DFT results

SnIr2Te2S [P2_1], (001) face by RPBE => RPBE adsorption energy of C 3.44 eV